With r²SCAN+U, we obtain for YVF7 (P21/c) (at 300 K) a cubic forces at classical thermal displacements percent of harmonic of 18, a four phonon percent of heat carrying phonons scattering of 13 and a tunnelling percent of conductivity of 27.
Calculations on Er1 Fe1 O3 (Pnma) (at T = 600 K) with r²SCAN+U yield a cubic forces at classical thermal displacements percent of harmonic of 20, a four phonon percent of heat carrying phonons scattering of 18 and a tunnelling percent of conductivity of 25.
Calculations on hexagonal delafossite AgFeO2 (at T = 300 K) with r²SCAN+U yield a cubic forces at classical thermal displacements percent of harmonic of 18, a four phonon percent of heat carrying phonons scattering of 16 and a tunnelling percent of conductivity of 1.
With r2SCAN meta-GGA, we obtain for GeSi2O6 (C2/c) (at 300 K) a cubic forces at classical thermal displacements percent of harmonic of 13.